DFT results

r²SCAN+rVV10 and r²SCAN run on defect chalcopyrite CdGa₂Te₄ finished: hole Fröhlich coupling constant = 0.472, hole polaron binding energy = 10 meV, polaron-renormalised hole mass = 0.49 m0, average longitudinal optical (LO) phonon energy = 21 meV
r²SCAN+rVV10 and r²SCAN run on La₄N₂SeTe₂ (space group C2/m) finished: hole Fröhlich coupling constant = 1.52, hole polaron binding energy = 50 meV, polaron-renormalised hole mass = 0.86 m0, average longitudinal optical (LO) phonon energy = 32 meV
r²SCAN run on NASICON-type O₂₄P₆SrZr₄ finished: hole Fröhlich coupling constant = 16.3, average longitudinal optical (LO) phonon energy = 61 meV
r²SCAN+rVV10 and r²SCAN run on Cu₄Te₄Zr (space group I-42m) finished: hole Fröhlich coupling constant = 0.119, hole polaron binding energy = 2.9 meV, polaron-renormalised hole mass = 0.81 m0, average longitudinal optical (LO) phonon energy = 24 meV
r²SCAN run on vaterite-type BO₃Y (space group C2/c) finished: hole Fröhlich coupling constant = 6.81, average longitudinal optical (LO) phonon energy = 76 meV
r²SCAN run on NaP₂S₆Sb (space group P2₁) finished: hole Fröhlich coupling constant = 4.73, hole polaron binding energy = 106 meV, average longitudinal optical (LO) phonon energy = 21 meV
r²SCAN run on Mg₂O₈Pd₃ (space group C2/m) finished: hole Fröhlich coupling constant = 1.37, hole polaron binding energy = 92 meV, polaron-renormalised hole mass = 3.4 m0, average longitudinal optical (LO) phonon energy = 66 meV
r²SCAN run on PtGeTe (space group P213) finished: hole Fröhlich coupling constant = 0.087, hole polaron binding energy = 2.1 meV, polaron-renormalised hole mass = 0.21 m0, average longitudinal optical (LO) phonon energy = 24 meV